DFT-r2SCAN run on Ni3Zn2Al8 in Cmmm finished: ħω_p = 5.46 eV, RMS Fermi velocity = 7.63 ×10⁵ m/s, figure of merit ρ_0λ = 13.1 ×10⁻¹⁶ Ω m², minimum plasma frequency = 5.10 eV, largest principal plasma frequency = 5.97 eV, ρλ along the most favorable axis = 11.3 ×10⁻¹⁶ Ω m²
DFT-r2SCAN run on LaZn₂Ga₂ in P4/nmm finished: worst-axis resistivity scaling figure of merit ρ_0 × λ = 21.3 ×10⁻¹⁶ Ω m²
DFT-HSE06 run on Y₂CS in Fd3̄m finished: magnetic moment per atom = 0.00 Bohr magnetons per atom
DFT-r2SCAN run on DyZnGa in Pnma finished: K_0 = 73 GPa